| compound | symmetry | case | method | remark | result |
|---|---|---|---|---|---|
| glassy zirconium lanthanum hafnium oxynitride (La/(Zr+La+Hf) = 0.36, Hf/(Zr+La+Hf) = 0.27, N/(N+O) = 0.3) | - | - | r²SCAN+rVV10 | a learned potential made the glass | harmonic heat capacity (100 K) 0.149 J/(g K); harmonic heat capacity (150 K) 0.216 J/(g K); harmonic heat capacity (200 K) 0.266 J/(g K); harmonic heat capacity (250 K) 0.301 J/(g K); harmonic heat capacity (300 K) 0.327 J/(g K); harmonic heat capacity (400 K) 0.358 J/(g K) |
| Sn5CdTe6 | C2/m | +3% uniaxial strain along [010], other dimensions held | r2SCAN | - | energy relative to the unstrained cell 6.261 meV/atom; uniaxial stress, positive in tension 2.105 GPa |